Computed values

Task: estimate the r²SCAN result for Cr2V2N5 (I4/mmm).
Answer: volume of the unit cell 167.4 Å³ and number of atoms in the cell 18

Task: estimate the r2SCAN+D3(BJ)-ATM result for In2SiGeO6 (P31m).
Answer: unit cell volume 139.7 Å³ and number of formula units Z 1

Task: estimate the HSE06 result for Ba2CaAu (Amm2).
Answer: unit cell volume 368.1 Å³ and number of atoms in the cell 8

Task: estimate the PBEsol result for Ag3Sn (Pm-3m).
Answer: unit cell volume 72.75 Å³ and number of formula units Z 1

Q: What does PET-OMat-S (machine-learned potential) give for Sc2AgLi (Cmcm)?
A: The unit cell volume (16 atoms) is 324.8 Å³.

Task: estimate the PBEsol result for Zn2SiGeN4 (Pc).
Answer: cell volume 172.6 Å³ and number of formula units Z 2

Q: What does r²SCAN give for Hf2(CN2)N2 (P-3m1)?
A: The volume of the conventional unit cell (Z = 1) is 86.03 Å³.

Task: estimate the r2SCAN+D3(BJ)+SOC result for AuAg2 (C2/m).
Answer: volume of the conventional unit cell 101.2 Å³ and number of atoms in the cell 6

Q: What does r²SCAN give for SrTiB4 (P6/mmm)?
A: The unit cell volume is 65.53 Å³ and the number of atoms in the cell is 6.

Task: estimate the r²SCAN result for InNbS2 (P-6m2).
Answer: volume of the conventional unit cell (Z = 1) 83.36 Å³

Task: estimate the PET-OMat-S (machine-learned potential) result for InGaN2 (Pmn21).
Answer: unit cell volume (8 atoms) 110.3 Å³

Task: estimate the PBE result for Mn3ZnSSe3 (Pm).
Answer: unit-cell volume (8 atoms) 195.5 Å³

Q: What does r²SCAN give for KGa2AlF6 (Fm-3m)?
A: The unit cell volume is 622.4 Å³ and the number of atoms in the cell is 40.

Task: estimate the LDA result for GeSnO3 (Pm-3m).
Answer: volume of the conventional unit cell 63.37 Å³, number of formula units Z 1 and volume per atom 12.67 Å³

Q: What does r²SCAN give for TaSi2C3 (P3m1)?
A: The unit cell volume (6 atoms) is 66.01 Å³.

Q: What does WC give for LiBeSb (P63mc)?
A: The unit-cell volume is 100.1 Å³ and the number of formula units Z is 2.

Q: What does BEEF-vdW give for HgTlF6 (P-1)?
A: The volume of the unit cell (8 atoms) is 137.6 Å³.

Task: estimate the HSE06 result for beryllium selenide (BeSe) (P63mc).
Answer: cell volume (Z = 4) 136.6 Å³

Task: estimate the LDA result for MgZnO2 (Cm).
Answer: cell volume 181.4 Å³ and number of formula units Z 4

Q: What does PBE give for Ge7Si (P3m1)?
A: The unit cell volume (8 atoms) is 187.5 Å³.

Task: estimate the HISS result for YRh2Zn3 (P6/mmm).
Answer: cell volume V 99.72 Å³ and number of atoms in the cell 6

Task: estimate the PET-OMat-S (machine-learned potential) result for fluorite-type AuIn2.
Answer: cell volume V 293.7 Å³ and number of formula units Z 4

Q: What does r2SCAN+rVV10 give for MgMn2O8 (P-3m1)?
A: The unit-cell volume is 143.2 Å³ and the number of formula units Z is 1.

Task: estimate the MACE-MPA-0+D3(BJ) (machine-learned potential) result for TeSeO4 (C2).
Answer: cell volume V (48 atoms) 766.7 Å³